compound  method  shortest distance across the interface [angstrom]  interfacial dipole [eV]
Fm-3m TiC(100) on Fm-3m BaTe(100)  r2SCAN+rVV10  3.07  0.75